Calculated properties

MgFeCrO4 (P4_122) by DFT (r2SCAN) -> density ρ 4.54 g/cc, E_compound − E_competing phases -9 meV per atom, energy of cohesion 5.40 eV atom⁻¹
CaBeSi (P-6m2) by DFT (r2SCAN) -> density ρ 2.24 g/cc, energy of cohesion 3.89 eV atom⁻¹, DOS(EF) 0.35 per eV per atom
beta-ZrNBr by r2SCAN+rVV10 -> density ρ 5.48 g/cc, E_compound − E_competing phases -190 meV per atom, energy of cohesion 6.03 eV atom⁻¹
YNiAl2 (Cmcm) by DFT (r2SCAN) -> density ρ 4.72 g/cc, E_compound − E_competing phases -39 meV per atom, energy of cohesion 4.67 eV atom⁻¹, DOS(EF) 0.38 per eV per atom